Calculated properties

r²SCAN with HSE06 band edges predicts that N incorporated on the O sublattice (N_O) in SrSnTeO6 (P312, No. 149) has a zero phonon line (hole capture at charge -1) of 3.03 eV, a relaxation energy (hole capture at charge -1) of 1.17 eV, a mean phonon energy (hole capture at charge -1) of 55 meV, a lower bound on the Huang Rhys factor (hole capture at charge -1) of 21.1, a classical barrier to nonradiative capture (hole capture at charge -1) of 0.75 eV and an emission peak if radiative (hole capture at charge -1) of 1.87 eV.
r²SCAN+rVV10 gives F-43m ZnSe(110) on P63/mmc YSF(10-10) a work of separation of 0.65 J/m², a shortest distance across of 2.27 Å and an interface dipole of -0.11 eV.
DFT-HSE06 gives CsEuZnS3 (cesium europium zinc sulfide) (Cmcm, No. 63) a computed band gap of 1.05 eV.
DFT-HSE06 predicts that Ba4Zr3PbO12 (barium zirconium lead oxide) (Im-3m, No. 229) has a lattice constant a of 8.416 Å, a density of 6.809 g/cm³, a mean distance to the nearest neighbour of 2.264 Å, a shortest distance from Ba to its first shell of neighbours of 2.976 Å and a longest distance from Ba to its first shell of neighbours of 2.976 Å.
DFT-r2SCAN predicts that CuCdRhF6 (copper cadmium rhodium fluoride) (P42nm, No. 102) has a formation energy of -1.88 eV per atom.
DFT-r2SCAN gives CaNp4O12 (C2/m) a magnetic moment of 0.00 μB per atom.
DFT-r2SCAN predicts that CaRuRh2Ga4 intermetallic (R-3m, No. 166) has a plasma frequency of 3.75 eV, a rms Fermi velocity of 5.62 ×10⁵ m/s, a resistivity times mean free path of 22.2 ×10⁻¹⁶ Ω m², a lowest plasma frequency of 1.35 eV, a highest plasma frequency of 4.49 eV and a resistivity times mean free path along best axis of 16.2 ×10⁻¹⁶ Ω m².
DFT-r2SCAN predicts that La2Ga6Sn intermetallic (P-3m1, No. 164) has a volume of 21.6 Å³ per atom.